Computed values

| Crystal | Space group | Functional | Peak p-type ZT at 900 K with the lattice thermal conductivity scaled from 300 K |
|---|---|---|---|
| Ba4In2Te2Se5 | #127 | derived from AMSET without the carriers' screening of phonons (r2SCAN's bands fitted to HSE06's, with spin-orbit coupling), and from the phonons' Boltzmann equation (r2SCAN+rVV10) | 0.5 |